Calculated properties

[r2SCAN+D3] spinel CuRh₂S₄: unit cell volume = 927.9 Å³, number of formula units Z = 8
[r2SCAN] CaFe2AsN in Cmcm: unit cell volume = 287.6 Å³, number of atoms in the cell = 20, volume per atom = 14.38 Å³
[r2SCAN+rVV10] In₂Zn₂O₅ in P3̄m1: unit cell volume (9 atoms) = 105.9 Å³, volume per atom = 11.77 Å³
[r2SCAN] LaFe₂Al₅ in Immm: unit cell volume = 281.6 Å³, number of atoms in the cell = 16, volume per atom = 17.60 Å³
[r2SCAN] WNi₄Os₃ in P6̄m2: unit cell volume = 102.1 Å³, number of formula units Z = 1
[PBE] TiMo in Cmmm: unit cell volume (4 atoms) = 63.77 Å³, volume per atom = 15.94 Å³
[PET-MAD-S 1.6 (machine-learned potential)] chalcopyrite CuAlS₂ in I4̄2d: unit cell volume = 293.8 Å³, number of atoms in the cell = 16
[r2SCAN+rVV10] BaLaBi in I4/mmm: unit cell volume = 473.0 Å³, number of atoms in the cell = 12, volume per atom = 39.42 Å³
[r2SCAN+U] TlCdMoF₆ in P3̄1c: unit cell volume = 337.5 Å³, number of atoms in the cell = 18, volume per atom = 18.75 Å³
[PBEsol] KNaC₂ in Pmmn: unit cell volume (8 atoms) = 157.0 Å³, volume per atom = 19.62 Å³
[r2SCAN+U] HfTiF₆ in Fm3̄m: unit cell volume (32 atoms) = 561.3 Å³
[r2SCAN] CsRbZrF6 in F-43m: unit cell volume (Z = 4) = 856.8 Å³, volume per atom = 23.80 Å³
[r2SCAN] EuNiGe in P2₁/c: unit cell volume = 243.2 Å³, number of formula units Z = 4, volume per atom = 20.27 Å³
[r2SCAN] Cs₄Mg₃H₁₀ in Cmce: unit cell volume (68 atoms) = 1259 Å³
[PBEsol] In₃BP₄ in Pmm2: unit cell volume (Z = 1) = 169.9 Å³
[HSE06] SrBaCu2As2 in P-3m1: unit cell volume = 143.5 Å³, number of atoms in the cell = 6
[r2SCAN] Cs₂BiWO₄(PO₄) in Ibca: unit cell volume (Z = 8) = 1948 Å³, volume per atom = 18.73 Å³
[r2SCAN+rVV10] C4H8N16O2 in P-1: unit cell volume (60 atoms) = 564.0 Å³
[HSE06] Ca2ZnO3 in Pnma: unit cell volume (24 atoms) = 302.6 Å³
[EAM (force field)] NiAg₄ in Immm: unit cell volume (Z = 2) = 161.3 Å³
[r2SCAN] Ba₃AgTaO₆ in R3̄c: unit cell volume (hexagonal axes) = 1108 Å³, number of atoms in the cell = 66
[PBE] BaSrRuTiO₆ in P4/nmm: unit cell volume (Z = 2) = 252.7 Å³, volume per atom = 12.63 Å³
[r2SCAN] HfZrTa2N2 in Imma: unit cell volume (24 atoms) = 342.7 Å³, volume per atom = 14.28 Å³
[PBEsol] Sc₅Bi₄Te in I4/mmm: unit cell volume (Z = 2) = 517.1 Å³